Simulation summary

At the r²SCAN level, Pd₂AgF₆ (P4₂/mnm) shows a Bader volume averaged over Ag sites of 17.6 Å^3, a Bader volume averaged over Pd sites of 14.2 Å^3 and a Bader volume averaged over F sites of 13.7 Å^3. According to r²SCAN, Ti6Ni2N (C2/m) has a Bader volume averaged over Ti sites of 12.4 Å^3, a Bader volume averaged over Ni sites of 20.2 Å^3 and a Bader volume averaged over N sites of 11.2 Å^3. According to r²SCAN, HfMgB₄ (Immm) has a Bader volume averaged over Mg sites of 4.8 Å^3, a Bader volume averaged over Hf sites of 11.8 Å^3 and a Bader volume averaged over B sites of 10.5 Å^3. According to r2SCAN+rVV10, SiBr2 (C2/c) has a Bader volume averaged over Si sites of 13.3 Å^3 and a Bader volume averaged over Br sites of 41.2 Å^3. At the r²SCAN level, InBe₂KF₈ (C2/m) shows a Bader volume averaged over K sites of 20.7 Å^3, a Bader volume averaged over Be sites of 1.3 Å^3, a Bader volume averaged over In sites of 11.0 Å^3 and a Bader volume averaged over F sites of 16.1 Å^3. At the r²SCAN level, SnTiZrC (P-3m1) shows a Bader volume averaged over Zr sites of 14.0 Å^3, a Bader volume averaged over Ti sites of 10.2 Å^3, a Bader volume averaged over Sn sites of 27.4 Å^3 and a Bader volume averaged over C sites of 14.4 Å^3. According to r²SCAN, Bi5Ti2O12 (C2/m) has a Bader volume averaged over Bi sites of 17.2 Å^3, a Bader volume averaged over Ti sites of 6.9 Å^3 and a Bader volume averaged over O sites of 13.9 Å^3. At the r²SCAN level, CrMoW₂ (P4/mmm) shows a Bader volume averaged over W sites of 16.6 Å^3, a Bader volume averaged over Mo sites of 14.7 Å^3 and a Bader volume averaged over Cr sites of 11.1 Å^3. According to r²SCAN, Au₄AgCa₂Si₃ (P-4m2) has a Bader volume averaged over Ca sites of 14.0 Å^3, a Bader volume averaged over Ag sites of 19.0 Å^3, a Bader volume averaged over Au sites of 25.2 Å^3 and a Bader volume averaged over Si sites of 16.3 Å^3. According to r²SCAN, BaMgSi (Pnma) has a Bader volume averaged over Ba sites of 28.9 Å^3, a Bader volume averaged over Mg sites of 8.9 Å^3 and a Bader volume averaged over Si sites of 46.0 Å^3. At the r²SCAN level, Ni₂La₃Ge₇ (Cmmm) shows a Bader volume averaged over La sites of 21.3 Å^3, a Bader volume averaged over Ni sites of 14.4 Å^3 and a Bader volume averaged over Ge sites of 21.2 Å^3. At the r²SCAN level, Zr2Fe5B4 (Fmmm) shows a Bader volume averaged over Zr sites of 13.2 Å^3, a Bader volume averaged over Fe sites of 11.3 Å^3 and a Bader volume averaged over B sites of 9.6 Å^3. At the r2SCAN+U level, SnCrF₄ (C2/c) shows a Bader volume averaged over Cr sites of 10.9 Å^3, a Bader volume averaged over Sn sites of 21.3 Å^3 and a Bader volume averaged over F sites of 13.6 Å^3. According to r²SCAN, Al₃Sc₄ (P6/mmm) has a Bader volume averaged over Sc sites of 16.5 Å^3 and a Bader volume averaged over Al sites of 25.1 Å^3. According to r2SCAN+U, Ni₄Cu₃AgO₁₂ (Im-3) has a Bader volume averaged over Ag sites of 13.6 Å^3, a Bader volume averaged over Cu sites of 8.4 Å^3, a Bader volume averaged over Ni sites of 7.2 Å^3 and a Bader volume averaged over O sites of 9.8 Å^3. According to r²SCAN, YAu2Zn4 (P42/mnm) has a Bader volume averaged over Y sites of 15.9 Å^3, a Bader volume averaged over Au sites of 25.3 Å^3 and a Bader volume averaged over Zn sites of 14.2 Å^3.